First-principles data

| formula | symmetry | system | method | remark | result | lab value |
|---|---|---|---|---|---|---|
| ZnAl₂O₄ spinel | - | - | revPBE | - | heat of formation -2.44 eV atom⁻¹ | formation enthalpy -2067 kJ/mol, or -3.06 eV/atom (cubic) |
| Ba1 Li2 Mg1 O8 P2 | P3̄, trigonal | - | HSE | - | volume per atom 11.2 Å^3/atom | - |
| tetragonal SrSnO₃ | I4/mcm, tetragonal | Sr_{Sn} defect | HSE | further charges may be stable | acceptor level (0/-) above Ev 0.74 eV; acceptor level (0/-) below Ec 2.74 eV; double acceptor level (-/2-) above Ev 1.09 eV; double acceptor level (-/2-) below Ec 2.39 eV | - |
| Rb4AsCl | I41/amd | - | r2SCAN+rVV10 | - | in-plane (ab) electron effective mass 0.24 m_0; conduction-band effective mass along c 0.18 m_0 | - |
| YOF (0001)/BiOBr (001) interface | - | - | r2SCAN+rVV10 | - | work per unit area to separate the interface into two free surfaces 0.22 J m-2; shortest interatomic distance across the interface 2.95 Å; potential step due to the interface dipole 0.16 eV | - |
| Ca3Al2N4 | Pnnm | - | r²SCAN | - | energy offset between the first and second valence bands 0.00 eV | - |
| Ag4 Ba2 Mg1 Sn3 | P4̄m2, tetragonal | - | r²SCAN | - | ρλ product along the least favorable axis 31.5 ×10⁻¹⁶ Ω m² | - |
| Ba1 La3 Te4 | Cmmm, orthorhombic | - | r2SCAN+rVV10 | - | free-carrier plasma frequency 3.80 eV; Fermi velocity vF (rms) 5.89 ×10⁵ m/s; resistivity–mean free path product (ρλ) 21.0 ×10⁻¹⁶ Ω m²; smallest intraband plasma frequency 3.69 eV; max. plasma freq. 3.86 eV; ρ × λ (best axis) 20.4 ×10⁻¹⁶ Ω m² | - |